First-principles data

Within r2SCAN+U, nickel oxide (Ni$_9$O$_{10}$) (P$\bar{1}$, #2) is found to have a conventional cell volume (19 atoms) of 179.9 Å³ and a volume per atom of 9.470 Å³.
orthorhombic neodymium orthoferrite was studied in r2SCAN+U+rVV10, where its conventional cell volume (Z = 4) equals 236.6 Å³.
Within DFT-PBEsol, CeCu₂Si₂ (#139) is found to have a unit cell volume (10 atoms) of 157.7 Å³ and a volume per atom of 15.77 Å³.
Within DFT-r2SCAN, yttrium zinc titanium sulfide (Y$_2$ZnTi$_2$S$_7$) (C2/m, #12) is found to have a unit cell volume (24 atoms) of 459.1 Å³.